Simulation summary

Al1 Ba1 Ga1 (P-6m2)
functional: DFT (PBEsol)
unit-cell volume: 86.46 Å³
number of atoms in the cell: 3
volume per atom: 28.82 Å³

Ba1 Bi1 H1 Mg1 (P3m1)
functional: DFT (r2SCAN)
unit cell volume (4 atoms): 107.7 Å³
volume per atom: 26.93 Å³

Li1 O6 Os1 Si2 (Fm-3m)
functional: DFT (PBE)
unit cell volume: 447.8 Å³
number of formula units Z: 4
volume per atom: 11.20 Å³

O40 Ru12 Sr7 (P1)
functional: DFT (r2SCAN)
cell volume (59 atoms): 827.8 Å³